Simulation summary

BeHgMgS3 in P3m1 was studied in GGA-PBEsol, where its conventional cell volume equals 123.3 Å³ and its number of atoms in the cell equals 6.
Within r²SCAN+SOC, SnPd2SrP in I4mm is found to have a conventional cell volume (Z = 2) of 206.0 Å³.
Within r²SCAN, omega-Fe is found to have a conventional cell volume (3 atoms) of 36.91 Å³.
Within r²SCAN+rVV10, GaNi2BaGe in Pnma is found to have a conventional cell volume of 405.8 Å³ and a number of atoms in the cell of 20.
Bi2Lu2SrBa3O12 in P-4m2 was studied in r²SCAN, where its conventional cell volume equals 307.4 Å³, its number of formula units Z equals 1 and its volume per atom equals 15.37 Å³.
Within r²SCAN+rVV10, Cs2N3I in P4/mbm is found to have a conventional cell volume (12 atoms) of 350.6 Å³ and a volume per atom of 29.22 Å³.
Ni2GeS4 in Fd-3m was studied in r²SCAN, where its conventional cell volume equals 933.2 Å³ and its number of atoms in the cell equals 56.
Within PET-OMAD-S (machine-learned potential), WCdMg2Se6 in Imm2 is found to have a conventional cell volume of 588.5 Å³, a number of formula units Z of 2 and a volume per atom of 29.42 Å³.
MoLi3F5 in Cm was studied in r²SCAN+U, where its conventional cell volume (18 atoms) equals 206.1 Å³.
Within PET-MAD-S 1.6 (machine-learned potential), ZrSi2CGe2 in Imm2 is found to have a conventional cell volume of 225.7 Å³ and a number of formula units Z of 2.
Within GGA-PBEsol, ZnZr2 in I4/mmm is found to have a conventional cell volume (6 atoms) of 118.1 Å³.
Within GGA-PBEsol, AgZr2 in I4/mmm is found to have a conventional cell volume of 123.3 Å³ and a number of atoms in the cell of 6.
Within r²SCAN, GaPd2MgSr in I-4m2 is found to have a conventional cell volume of 208.6 Å³ and a number of formula units Z of 2.
ZnNH3I in C2/m was studied in HSE06+D3, where its conventional cell volume (Z = 4) equals 421.9 Å³.
Within GGA-PBE, LiBH4 in Pnma is found to have a conventional cell volume (Z = 4) of 211.9 Å³.
Within r²SCAN+rVV10, UAgFrSe3 in Cmcm is found to have a conventional cell volume of 738.5 Å³ and a number of atoms in the cell of 24.
Cs6OTe2 in Fm-3m was studied in r²SCAN+D3(BJ)-ATM, where its conventional cell volume equals 1511 Å³, its number of formula units Z equals 4 and its volume per atom equals 41.98 Å³.
MoTaS3Se in P3m1 was studied in optB88-vdW, where its conventional cell volume equals 119.7 Å³ and its number of formula units Z equals 1.
Within MACE-MPA-0+D3(BJ) (machine-learned potential), ZrBr4 in P2/c is found to have a conventional cell volume of 320.5 Å³, a number of atoms in the cell of 10 and a volume per atom of 32.05 Å³.
Within MACE-MPA-0+D3(BJ) (machine-learned potential), Al2Cl2IBr3 in P1 is found to have a conventional cell volume (8 atoms) of 221.5 Å³.
Within r²SCAN+rVV10, PdMgCsF5 in Cmcm is found to have a conventional cell volume of 462.1 Å³ and a number of formula units Z of 4.
Within PET-OMAD-S (machine-learned potential), LiCsSe in P-6m2 is found to have a conventional cell volume (3 atoms) of 89.04 Å³ and a volume per atom of 29.68 Å³.
Within r²SCAN+rVV10, K2Se3 in Aea2 is found to have a conventional cell volume of 597.2 Å³ and a number of atoms in the cell of 20.
Within r²SCAN, ScLa3Ge3 in P-6m2 is found to have a conventional cell volume of 202.6 Å³ and a number of formula units Z of 1.
Mo3WTa in I4mm was studied in GGA-PBEsol, where its conventional cell volume equals 158.0 Å³ and its number of atoms in the cell equals 10.
Na2MgSiS4 in Pc was studied in GGA-PBEsol, where its conventional cell volume (16 atoms) equals 375.5 Å³.
hexagonal perovskite NiRbCl3 was studied in SevenNet-l3i5 (machine-learned potential), where its conventional cell volume equals 258.2 Å³, its number of atoms in the cell equals 10 and its volume per atom equals 25.82 Å³.
NbCa5O6 in C2/m was studied in PET-OMat-S (machine-learned potential), where its conventional cell volume equals 326.7 Å³ and its number of atoms in the cell equals 24.
Within HSEsol, TaCs3Se4 in I-42m is found to have a conventional cell volume of 788.6 Å³, a number of formula units Z of 2 and a volume per atom of 49.29 Å³.
Within GGA-PBE, Y16Ni4Zn3Al in R3m is found to have a conventional cell volume (hexagonal axes, 72 atoms) of 1787 Å³.
Within r²SCAN, Ga3Pd2Pr in P6/mmm is found to have a conventional cell volume of 108.2 Å³ and a number of formula units Z of 1.
Within PBE+D3(BJ), SnZnN2 in P-6m2 is found to have a conventional cell volume (4 atoms) of 59.14 Å³.